Simulation summary

AgPtLa₂ (space group P2₁/m) by r²SCAN => 400–700 nm absorption cross section per volume of a sphere in water in the small-particle limit 24 μm²/μm³, 700–1350 nm absorption cross section per volume of a sphere in water in the small-particle limit 6.9 μm²/μm³
Bi₂Sc₂BaS (space group P4/mmm) by r2SCAN+rVV10 => Re(ε) at 633 nm 11, imaginary part of the dielectric function at 633 nm 10
Mn₃Na₃Si₂O₁₀ (space group Pm) by r2SCAN+U => energy lowering from the trial's own spin structure to the most stable one found, whether collinear or non-collinear 6.9 meV per magnetic atom, stabilisation energy of non-collinear magnetic order at fixed crystal structure 0.6 meV per magnetic atom, ∠(S_i, S_j) for the closest spins that are neither parallel nor antiparallel 121 °, noncollinear stabilization energy relative to the most stable collinear configuration 6.9 meV per magnetic atom, energy gain of noncoplanar order over the lowest coplanar or collinear state 0.0 meV per magnetic atom, ΔE = E(FM) − E(lowest order, noncollinear included) 151 meV per magnetic atom
C8H26Al2N4 (space group P-1) by HSE06+D3(BJ) => calculated band gap E_g 4.97 eV
Ru₃Ni₃Nb₂ (space group Pmmm) by r²SCAN => electric field gradient V_zz at Nb 0.41 ×10²¹ V/m², asymmetry parameter η of the Nb EFG tensor 0.52, modulus of the niobium nuclear quadrupole coupling e²Qq/h 3.20 MHz, maximum niobium nuclear quadrupole resonance (NQR) frequency 0.522 MHz
NiFe₅Ti₆ (space group Cmmm) by r²SCAN => mean Ti Bader volume 9.9 Å3, mean Fe Bader volume 16.5 Å3, mean Ni Bader volume 16.7 Å3
LaAlO glass (atomic ratio La:Al:O = 20:20:60), As incorporated on the Al site, averaged over sites by HSE (remark: this method failed its lab check; a learned potential made the glass) => transition level ε(2+/+) measured from the VBM 3.10 eV, transition level ε(2+/+) measured down from the CBM 2.17 eV, transition level ε(+/0) measured from the VBM 1.47 eV, transition level ε(+/0) measured down from the CBM 3.79 eV, transition level ε(0/−) measured from the VBM 4.27 eV, transition level ε(0/−) measured down from the CBM 0.99 eV
Nb₅Ta₆ (space group C2/m) by PET-OMAD-S (machine-learned potential) => softest optical mode frequency at q = 0 (negative if unstable) 68.84 1/cm
Heusler InZrCu₂(111), Cu termination above Zr and, on the other side, In termination above Cu by r²SCAN => γ_avg 1.71 J m-2, average tensile surface stress (τ_11 + τ_22)/2 2.2 N/m
LaBa₂SbO₆ (space group C2/m), Ge incorporated on the Sb sublattice, site fraction 1/4 by r2SCAN+rVV10 => ΔE_sub 2.16 eV
PbBeS₂ (space group Pmc2₁) by r2SCAN+SOC => E_form -0.77 eV atom⁻¹
Cu6AlSi (space group P4/mmm) by r²SCAN => reflectivity (450 nm) 53 %, reflectivity (550 nm) 59 %, reflectivity (633 nm) 72 %, reflectivity (650 nm) 72 %